- YPo (Fm-3m, no. 225): DFT (PBEsol) volume of the conventional unit cell 244.1 Å³, number of atoms in the cell 8
- TaPtS4 (P2/m, no. 10): r2SCAN+D3(BJ) unit cell volume 119.2 Å³, number of atoms in the cell 6, volume per atom 19.87 Å³